r2SCAN run on WMo8 [I4/mmm], (100) surface, 9.4 Å film finished: DOS within ~0.2 eV of EF = 0.916 states/eV per atom
r²SCAN+D3(BJ) run on monoclinic WMo₂ReSe₈ [No. 6], freestanding sheet, 2-layer finished: cleavage energy Ecl = 0.48 J/m^2
r2SCAN run on L12 TiZn₃ [No. 221], (110)-oriented surface, outermost layer 2 Zn, subsurface TiZn and, on the other side, outermost layer TiZn, subsurface 2 Zn finished: average surface energy of the two slab faces = 1.78 J/m^2, mean direction-averaged surface stress (tensile positive) = 0.7 N/m
r²SCAN+rVV10 run on monolayer MoSe₂ supported on Ta₂Se finished: work per unit area to rigidly separate the interface = 0.360 J/m^2, out-of-plane spacing between the 2D layer and the electrode = 3.33 Å, work function Φ of the contact = 3.76 eV, change in E_vac after adding the 2D layer = 0.333 eV
r2SCAN run on monoclinic Sr₂SnBr₈ [No. 12] finished: median ħω of optical transitions = 7.494 eV
MACE-MPA-0 (machine-learned potential) run on tetragonal ordered LiIn₀.₅Ga₀.₅O₂ [No. 82] finished: formation energy from the elements = -1.98 eV atom⁻¹
r²SCAN + SOC run on orthorhombic Ag₂BiInS₄ [No. 31] finished: spin splitting of the valence band = 0.00 meV, VB spin-splitting coefficient α = 0.06 eV Å, conduction-electron spin splitting = 32 meV
r²SCAN+rVV10 run on monoclinic Cs₃SmP₂S₈ [No. 14], (101)-oriented surface, outermost layer Cs (out of CsS), subsurface half a plane of S, S, S (out of CsS), S (out of CsS), 2 P (out of CsP₂S), CsS (out of CsP₂S), Cs (out of CsS), Sm, 2 S, Cs (out of CsS), 2 S, half a plane of S, S, S (out of CsS) and 2 S finished: surface energy per unit area = 0.31 J/m^2
r2SCAN run on monoclinic Li₃CuZr₂S₆ [No. 12] finished: Vzz at the Cu nucleus = 3.09 ×10²¹ V/m², (Vxx − Vyy)/Vzz at the Cu site = 0.07, modulus of the copper nuclear quadrupole coupling e²Qq/h = 16.4 MHz, maximum copper nuclear quadrupole resonance (NQR) frequency = 8.22 MHz, Vzz at the Zr nucleus = -0.83 ×10²¹ V/m², (Vxx − Vyy)/Vzz at the Zr site = 0.10
r2SCAN run on Y2Ni2B2CN [P4mm] finished: plasma frequency = 4.01 eV, Fermi-surface rms average of vF = 4.26 ×10⁵ m/s, ρλ = 14.2 ×10⁻¹⁶ Ω m², smallest principal plasma frequency = 3.85 eV, largest principal value of ωp = 4.30 eV, resistivity–mean free path product along the best axis = 12.0 ×10⁻¹⁶ Ω m²
phonons alone in r²SCAN, at 300 K run on tetragonal RuB [No. 109] finished: electron mean free path λ at 300 K (r2SCAN, with any SOC correction) = 4.1 nm, ρph(300 K) from r2SCAN with any SOC correction = 28.32 μΩ-cm
r2SCAN run on tetragonal V₃Cr [No. 123], Ti incorporated on the vanadium sublattice (14-fold site), 1/24 substitution finished: a = 2.934 Å, lattice parameter c = 5.956 Å, avg. dopant–NN distance (14 neighbors) = 2.750 Å, atomic volume change ΔΩ/Ω0 = 0.804 %
r²SCAN with HSE06 band edges run on BaLa2Sc2O7 [P42/mnm], O vacancy, site 8j at 0.3 0.3 0.29, in the growth that favours it most (remark: further charges may be stable) finished: formation energy with the Fermi level at midgap = -1.35 eV
HSE06 run on orthorhombic Sr₃LaAl₃TaO₁₂ [No. 65] finished: calculated band-gap energy = 0.00 eV
r²SCAN+U run on orthorhombic Rb₂Cr₂O(AsO₄)₂ [No. 62] finished: formation energy from the elements = -1.99 eV atom⁻¹
r²SCAN+rVV10 run on orthorhombic SrGeBi [No. 63] finished: interband imaginary permittivity ε″ at 3 eV = 11, interband imaginary permittivity ε″ at 5 eV = 7.5
r2SCAN run on tetragonal Mn₅Sn₇ [No. 107] finished: G-modulus = 31.9 GPa, elastic modulus = 80.0 GPa, Poisson's ratio (μ) = 0.25, density = 7.20 g/cm3, bulk modulus B = 54.0 GPa, AU = 0.19
r2SCAN run on orthorhombic ordered Cs₀.₇₅K₀.₂₅F [No. 65] finished: Vzz at the K nucleus = 0.88 ×10²¹ V/m², (Vxx − Vyy)/Vzz at the K site = 0.10, modulus of the potassium nuclear quadrupole coupling e²Qq/h = 1.28 MHz, maximum potassium nuclear quadrupole resonance (NQR) frequency = 0.643 MHz
r²SCAN + SOC run on orthorhombic Zr₃Co [No. 63] finished: orbital moment μL of Co for spins parallel to the c axis = 0.040 Bohr magnetons
HSE06 + SOC run on monoclinic In₃AsS₃ [No. 8] finished: intrinsic Seebeck coefficient at 900 K with DOS scattering = -675 uV/K
r2SCAN run on orthorhombic Ti₂TaMn₂ [No. 63] finished: formation energy from the elements = -0.08 eV atom⁻¹
PBEsol run on trigonal Ga₂AlPSb₂ [No. 156], (101̄0) in-plane biaxial strain of +1% finished: DOS within ~0.2 eV of EF = 0.045 states/eV per atom, elastic strain energy = 1.881 meV atom⁻¹, average in-plane stress (tensile positive) = 1.162 GPa
r²SCAN+rVV10 with HSE06 band edges run on cubic ordered Mg₀.₇₅Hg₀.₂₅Te [No. 215], Te antisite on the Hg site, in the growth limit that most favours this defect (remark: further charges may be stable) finished: formation energy (charge +3, Fermi level at VBM) = 1.32 eV, formation energy (charge +2, Fermi level at VBM) = 0.53 eV, formation energy (charge +1, Fermi level at VBM) = 0.93 eV, formation energy (charge 0, Fermi level at VBM) = 1.64 eV, formation energy (charge -1, Fermi level at VBM) = 3.37 eV, formation energy (charge -2, Fermi level at VBM) = 5.06 eV
r2SCAN run on monoclinic Ca₃Au₄In₇ [No. 12], (112)-oriented surface (remark: on (112), N next to Ca, H to Au) finished: NH₃ dissociation barrier relative to the adsorbed molecule at the r2SCAN level = 1.73 eV, ΔE‡_diss from NH₃(g) (r²SCAN) = 0.77 eV, r²SCAN transition state energy for dissociative chemisorption of NH₃ = 0.771 eV